triclinic Nd$_{2}$Co(SO$_{4}$)$_{2}$(TeO$_{3}$)$_{2}$ [P-1] by r2SCAN+U -> C$_{V}$ at 50 K 82 J/(mol K), C$_{V}$ at 100 K 183 J/(mol K), C$_{V}$ at 200 K 302 J/(mol K), C$_{V}$ at 298 K 372 J/(mol K), C$_{V}$ at 600 K 466 J/(mol K), C$_{V}$ at 1000 K 500 J/(mol K)
amorphous Zr65Cu35 by DFT-r2SCAN (remark: a learned potential made the glass) -> vibrational entropy (300 K) 4.62 k_B per atom, zero-point vibrational energy 25.5 meV/atom
orthorhombic BaRhSb$_{2}$ [Cmcm] by r2SCAN+rVV10 -> energy above the convex hull 0.0 meV/atom, E$_{coh}$ per atom 4.30 eV/atom, N(E$_{F}$) 0.43 per eV per atom, band value of the electronic specific heat coefficient 4.08 mJ/(mol K²), crystal density 7.44 g cm⁻³, formation energy with SOC -0.892 eV/atom
tetragonal Ni$_{7}$GaBi$_{2}$As$_{2}$ [I4/mmm] by DFT-r2SCAN -> energy above the convex hull 68 meV/atom, E$_{coh}$ per atom 3.97 eV/atom, N(E$_{F}$) 0.37 per eV per atom, band value of the electronic specific heat coefficient 10.6 mJ/(mol K²), crystal density 9.21 g cm⁻³, formation energy with SOC -0.144 eV/atom
Pu2TcPt3Si4 [P-4m2] by DFT-r2SCAN -> energy above the convex hull 0.0 meV/atom, E$_{coh}$ per atom 5.83 eV/atom, N(E$_{F}$) 0.51 per eV per atom, band value of the electronic specific heat coefficient 11.9 mJ/(mol K²), crystal density 12.28 g cm⁻³, formation energy with SOC -0.978 eV/atom
tetragonal Zr$_{2}$PtBe$_{2}$ [P4/mbm] by DFT-r2SCAN -> energy above the convex hull 0.0 meV/atom, E$_{coh}$ per atom 5.58 eV/atom, N(E$_{F}$) 0.61 per eV per atom, band value of the electronic specific heat coefficient 7.20 mJ/(mol K²), crystal density 8.69 g cm⁻³, formation energy with SOC -0.656 eV/atom
TaMoN2 [Cmc21] by DFT-PBEsol -> lowest q = 0 optical phonon frequency ν$_{opt}$ (minus sign if imaginary) 158.9 cm^-1, mean coefficient of linear thermal expansion at T = 300 K 5.132 ppm/°C, Grüneisen constant γ at 300 K 1.796, molar heat capacity at constant pressure and 300 K 78.36 J/(mol K), entropy (298.15 K) 71.44 J/(mol K)
trigonal BaTi$_{15}$C$_{12}$O$_{6}$ [P-31m], element: Ba by a learned potential, harmonic, at constant volume, without any electrons' part, on a structure that the potential relaxed and DFT didn't -> lattice specific heat C$_{v}$ at 298 K (harmonic phonons, ML potential) 592 J/(mol K)
rhombohedral La$_{8}$Bi$_{4}$AsTe$_{3}$ [R-3m] by r2SCAN+rVV10 -> energy above the convex hull 22 meV/atom, E$_{coh}$ per atom 5.00 eV/atom, N(E$_{F}$) 0.43 per eV per atom, band value of the electronic specific heat coefficient 16.2 mJ/(mol K²), crystal density 7.24 g cm⁻³, formation energy with SOC -1.578 eV/atom
hexagonal Sr$_{2}$PdIn$_{3}$ [P6$_{3}$/mmc] by DFT-r2SCAN -> energy above the convex hull 68 meV/atom, E$_{coh}$ per atom 3.08 eV/atom, N(E$_{F}$) 0.43 per eV per atom, band value of the electronic specific heat coefficient 6.12 mJ/(mol K²), crystal density 6.64 g cm⁻³
Sc2InAl2 [Cmmm] by DFT-r2SCAN -> energy above the convex hull 15 meV/atom, E$_{coh}$ per atom 4.05 eV/atom, N(E$_{F}$) 0.55 per eV per atom, band value of the electronic specific heat coefficient 6.55 mJ/(mol K²), crystal density 4.33 g cm⁻³
tetragonal Sc$_{5}$Co$_{2}$As [I4/mcm] by DFT-r2SCAN -> energy above the convex hull 64 meV/atom, E$_{coh}$ per atom 4.56 eV/atom, N(E$_{F}$) 0.82 per eV per atom, band value of the electronic specific heat coefficient 15.44 mJ/(mol K²), crystal density 4.62 g cm⁻³